First-principles data

When intermetallic V2FeRh [P4/mmm] is calculated with r2SCAN + SOC, the magnetocrystalline anisotropy coefficient is -0.91 MJ/m³, the anisotropy energy E_ani is -0.099 meV per magnetic atom and the spin magnetization μ₀M is 0.18 T.
We ran r2SCAN+rVV10 on the (10-12) face of lizardite (Mg3Si2O5(OH)4) [P31m] (remark: perhaps lowered by a distortion) and found that its surface energy σ is 1.05 J m⁻².
When a Sr-on-La substitution (10-fold site) in intermetallic La3Ir2 [R-3] (5.56% Sr doping) is calculated with r²SCAN, the lattice parameter along the a axis is 8.952 Å, the lattice constant c is 17.42 Å, the doped-site bond distance d_avg, averaged over the 10 nearest neighbours is 3.325 Å and the change in cell volume per atom is 0.300 %.
We ran r²SCAN on CaBiO3 [R3] and found that its ab-plane effective electron mass is 5.7 m0 and its electron effective mass along c is 3.9 m0.